r2SCAN+rVV10 and r2SCAN gives MgCdZn2Se4 (I-42m) an elastic stiffness constant C11 of 74.6 GPa, an elastic stiffness constant C12 of 50.9 GPa, an elastic stiffness constant C13 of 51.2 GPa, an elastic stiffness constant C33 of 80.1 GPa, an elastic stiffness constant C44 of 28.7 GPa and an elastic stiffness constant C66 of 31.7 GPa.
r2SCAN+rVV10 predicts that TlUH2Br8 (P-1) has a volume per atom of 32.2 Å^3/atom.
DFT (r2SCAN) predicts that monoclinic barium bismuth oxyborate (BaBiBO4) (P2_1/m) (at 300 K) has an a-axis lattice thermal conductivity of a single 100 nm grain of 0.99 W/(m·K), a lattice thermal conductivity along the b axis within a single 100 nm grain of 3.0 W/(m·K) and a lattice contribution to the thermal conductivity along c within one grain of size 100 nm of 1.7 W/(m·K).
DFT (r2SCAN) predicts that triclinic Na2CeCuF8 (P-1) has a formation energy of -3.12 eV atom⁻¹.
hybrid DFT (HSE06) gives orthorhombic LiTbO2 (Pnma) a volume per atom of 12.6 Å^3/atom.
DFT (r2SCAN) gives orthorhombic Ir2TiSi (Cmcm) a free-carrier plasma frequency of 2.94 eV, a root mean square (RMS) electron velocity on the Fermi surface of 3.77 ×10⁵ m/s, an interconnect figure of merit ρλ of 22.4 ×10⁻¹⁶ Ω m², a plasma frequency along the direction where it is lowest of 1.24 eV, a max. plasma freq. of 4.60 eV and a ρλ along the most favorable axis of 9.33 ×10⁻¹⁶ Ω m².
DFT (r2SCAN) gives tetragonal Pt2Al3Si (P4/nmm) a compression modulus of 151 GPa.
DFT (r2SCAN) gives orthorhombic CaAg2TeSe4 (Imma) a N(E_F) with SOC of 0.17 per eV per atom.
DFT (r2SCAN) predicts that tetragonal ordered MgIn0.8Ga0.2 (P4/mmm) has a free-carrier plasma frequency of 8.91 eV, a root mean square (RMS) electron velocity on the Fermi surface of 13.5 ×10⁵ m/s, an interconnect figure of merit ρλ of 8.81 ×10⁻¹⁶ Ω m², a plasma frequency along the direction where it is lowest of 8.20 eV, a max. plasma freq. of 9.24 eV and a ρλ along the most favorable axis of 8.36 ×10⁻¹⁶ Ω m².
DFT (r2SCAN) predicts that triclinic BiTiNbO6 (P1) has a calculated electronic band gap of 2.87 eV.
DFT (PBEsol) predicts that cubic IrCo2Ga (110) (F-43m) (4.1 Å film) has an electron work function of 4.93 eV.
HSE06+D3 gives ScBr2I (C2/m) a calculated electronic band gap of 3.67 eV.
rMS-RPBEl gives cubic CaYAuAg (110) (F-43m) (10.1 Å film) (remark: doubtful: it includes the strain energy of another functional's geometry) an E_surf of 0.76 J/m^2.
DFT (r2SCAN) gives monoclinic UPt7Hg2 (C2/m) a largest atom-resolved magnetic moment of 1.13 Bohr magnetons, a saturation magnetic polarisation J_s of 0.00 T, an abs(P(E_F)) of 0.00 % and an energetic preference for ferromagnetism over the lowest-lying alternative ordering of -8 meV per magnetic atom.
r2SCAN+U predicts that O3-sodium chromite has a per-axis rms displacement of Na atoms from equilibrium at 0 K of 0.057 Å, a per-axis rms displacement of Cr atoms from equilibrium at 0 K of 0.035 Å and a per-axis rms displacement of O atoms from equilibrium at 0 K of 0.050 Å.
DFT (r2SCAN) predicts that rhombohedral AuSn2P (21-34) (R-3m) has an E_surf of 0.57 J/m^2.